AlOCl (space group Pca21), at 600 K by r²SCAN+rVV10 -> median mean free path of heat-carrying phonons 3.3 nm, median speed of heat-carrying phonons 3.7 km s⁻¹, median τ_ph (heat carriers) 1.0 ps
hexagonal RbMgF3 (space group P63/mmc), Cl on F's site, site 6h at 0.52 0.04 0.25, in the growth that favours it most by r²SCAN with HSE06 band edges -> charge-state +2 formation energy (E_F at the VB maximum) -0.36 eV, charge-state +1 formation energy (E_F at the VB maximum) -0.06 eV, charge-state 0 formation energy (E_F at the VB maximum) 1.49 eV